First-principles data

Calculations on I-42d CuInTe2(001) on F-43m AlSb(100), fit 2 with r2SCAN+rVV10 yield a shortest interatomic distance across the interface of 2.52 Å. Calculations on Mo2Si in I4/mcm, No. 140 (sheared by +5.4% between the [100] and [001] axes) with HSE06 yield a lowest Γ-point phonon frequency excluding acoustic modes (imaginary reported as negative) of 130.2 1/cm. Calculations on PuTcB2 in Pnma with r²SCAN yield a maximum spin moment within an atomic sphere of 4.22 μB and an energy of the lowest competing magnetic order relative to the lowest altermagnetic order of -86 meV per magnetic atom. Calculations on PtSnSe4 in P2/m, No. 10 (temp. 600 K) with r2SCAN+rVV10 yield a cubic-to-harmonic force ratio in percent at classical thermal displacements of 21, a percent of heat-carrying phonon scattering due to four-phonon processes of 8 and a percentage contribution of tunneling to thermal conductivity of 1. Calculations on Ag(111) on SnO2(100) (rutile structure) with r2SCAN+rVV10 with HSE06 band edges yield a barrier height ΦBn of -0.63 eV. In the lab, Ag on SnO2 shows a Schottky barrier for electrons of 0.65 eV (298 K, photoresponse). Calculations on La2SeS in Pmmn with r2SCAN+rVV10 yield a principal component of the electric field gradient at the selenium site of -1.33 ×10²¹ V/m², an EFG asymmetry parameter η at the Se site of 0.14, a principal component of the electric field gradient at the sulfur site of 0.75 ×10²¹ V/m², an EFG asymmetry parameter η at the S site of 0.12, a S quadrupolar coupling magnitude of 1.26 MHz and a highest S NQR frequency of 0.633 MHz. Calculations on the (11-20) Co2Ni7 surface in P-31m, No. 162 (8.5 Å thick film) with r²SCAN yield a net magnetic moment μ of 1.02 μB per atom. With r²SCAN, we obtain for Y3IrSi3 in C2/m, No. 12 a minimum Ir–Si interatomic distance of 2.42 Å, a closest Si–Si contact distance of 2.54 Å and a minimum Y–Si interatomic distance of 2.89 Å. With HSE06, we obtain for YScSe2 in P-3m1, No. 164 a density of states within about 0.4 eV of the Fermi energy of 0.462 states/eV per atom. Calculations on ZrWO4 in I41/amd, No. 141 with r²SCAN yield an incompressibility of 282 GPa. Calculations on Sr2CaRhO6 in P21/c with r2SCAN shifted to the HSE06 gap yield a calculated excess of the optical onset over the energy gap of 0.23 eV, a lowest photon energy with direct absorption coefficient α_dir ≥ 10 μm⁻¹ of 1.80 eV, a direct contribution to the absorption coefficient at 589 nm of 39 per μm and a theoretical maximum power conversion efficiency of a 0.5 μm thick solar cell from direct absorption of 26.1 %. Calculations on lutetium sulfide in C2/m, No. 12 with r2SCAN+D4 yield an incompressibility of 37 GPa. Calculations on Ba6NiAu in P-31c with r²SCAN yield an average volume per atom of 51.0 Å³/atom. With r²SCAN, we obtain for K3CaV2O8 in C2/m an average K Bader charge of 0.87 e, an average Ca Bader charge of 1.63 e, an average V Bader charge of 2.23 e and an average O Bader charge of -1.09 e. With HSE06, we obtain for NiCoS2 in P-4m2, No. 115 (remark: not the ground state) a density of states within about 0.2 eV of the Fermi energy of 0.316 states/eV per atom, a spin polarization ratio near the Fermi energy of 68.23 % and a maximum spin magnetic moment on a single atom of 2.259 μB. Calculations on P-4m2 InGaAs2(100) [zincblende (110)] on P42/mnm MgF2(110) with r2SCAN+rVV10 yield a work of separation of 0.309 J/m², a shortest interatomic distance across the interface of 2.41 Å and an interface dipole of 0.0537 eV.